1. indium metaphosphate (space group P-1, triclinic): HSE06 magnetic moment 0.00 μB per formula unit
2. MnPtTe₂ (space group P-3m1, trigonal): PBEsol (remark: another spin order may be lower) magnetic moment 3.71 μB per formula unit
3. ilmenite-type SnMnO₃ (space group R-3, rhombohedral): PBEsol (remark: not the ground state) magnetic moment 5.00 μB per formula unit
4. Rb2Zn2ThSeS4 (space group C2/m): r²SCAN magnetic moment 0.00 μB per formula unit
5. BiAuO2 (space group C2/m): r²SCAN magnetic moment 0.00 μB per formula unit
6. AuVTe₄ (space group P2/m, monoclinic): r²SCAN+rVV10 magnetic moment 0.00 μB per formula unit
7. Ti₈C₆N (space group Fm-3m, cubic): r²SCAN magnetic moment 0.00 μB per formula unit
8. Mn₃Co₂O₅ (space group R-3m, rhombohedral): PBE (remark: another spin order may be lower) magnetic moment 18.73 μB per formula unit
9. stannite copper magnesium tin sulfide: HSE06 magnetic moment 0.00 μB per formula unit
10. Cs2MnO3 (space group Cmcm): r²SCAN+U magnetic moment 0.00 μB per formula unit
11. Ge₂S₃Br₂ (space group P-3, trigonal): r²SCAN+D4 magnetic moment 0.00 μB per formula unit
12. Co6BSn2 (space group Fm-3m): BEEF-vdW (remark: other calculations of this phase find no net moment) magnetic moment 3.19 μB per formula unit